r2SCAN+rVV10 predicts that Na6TlI8 in No. 225 has a unit cell volume (60 atoms) of 2066 Å³ and a volume per atom of 34.43 Å³.

PET-OMat-S (machine-learned potential) gives Cd4SnSe5 in No. 139 a volume of the unit cell (20 atoms) of 490.0 Å³.

DFT-PBEsol predicts that La5Si4 in C2/m has a unit cell volume (18 atoms) of 464.3 Å³.

DFT-PBEsol predicts that monoclinic indium digermanate has a unit cell volume of 287.7 Å³ and a number of atoms in the cell of 22.

DFT (r2SCAN) predicts that Ti3Rh6Sn2Ge in No. 71 has a unit cell volume of 361.2 Å³ and a number of atoms in the cell of 24.

r2SCAN+rVV10 predicts that KCoTiO4 in P21/m has a unit-cell volume of 180.3 Å³ and a number of formula units Z of 2.

DFT (r2SCAN) gives MnPdO4 in P21/c a cell volume V (12 atoms) of 117.7 Å³.

DFT (r2SCAN) predicts that RbKCrO4 in No. 156 has a volume of the conventional unit cell (Z = 2) of 254.9 Å³ and a volume per atom of 18.21 Å³.

PW91 gives lanthanum sesquiselenide in No. 164 a unit cell volume (Z = 1) of 154.1 Å³.

MACE-MPA-0 (machine-learned potential) predicts that magnesium silicon nitride in No. 160 has a unit-cell volume (hexagonal axes, Z = 3) of 133.0 Å³.

DFT-PBEsol gives ZrNbF6 in No. 225 a unit cell volume (Z = 4) of 559.4 Å³.

r2SCAN+rVV10 gives anti-K2NiF4-type Ca4As2O a cell volume (14 atoms) of 313.2 Å³.

DFT-PBE predicts that PbF2 in Fm-3m has a volume of the conventional unit cell (Z = 4) of 215.3 Å³ and a volume per atom of 17.94 Å³.

PET-OMAD-S (machine-learned potential) predicts that Hf4ZrC5 in No. 12 has a cell volume V of 246.9 Å³, a number of atoms in the cell of 20 and a volume per atom of 12.34 Å³.

DFT (r2SCAN) predicts that Mg2Pd2Al in No. 15 has a unit cell volume (20 atoms) of 348.6 Å³.

DFT (r2SCAN) gives YCuSb2 in No. 129 a volume of the conventional unit cell of 183.1 Å³ and a number of atoms in the cell of 8.

DFT (r2SCAN) gives Fe12Rh in No. 148 a cell volume V (hexagonal axes, 39 atoms) of 469.6 Å³.

DFT-PBEsol predicts that zinc-blende InSb in F-43m has a cell volume (8 atoms) of 274.3 Å³.

DFT (r2SCAN) gives KAlSn in P-6m2 a unit cell volume (Z = 1) of 102.1 Å³.

BEEF-vdW predicts that SnPAs2 in No. 160 has a cell volume (hexagonal axes, 12 atoms) of 296.5 Å³.

LDA+SOC gives SnGe4Si in No. 44 a unit cell volume (12 atoms) of 287.1 Å³.

DFT (r2SCAN) predicts that Li8Bi2O7 in No. 12 has a unit cell volume (Z = 2) of 402.2 Å³.

BLYP gives Zn4S3O in No. 215 a cell volume V (Z = 1) of 152.7 Å³ and a volume per atom of 19.09 Å³.

EAM (force field) predicts that Co6PdNi in No. 156 has a conventional cell volume (8 atoms) of 93.47 Å³ and a volume per atom of 11.68 Å³.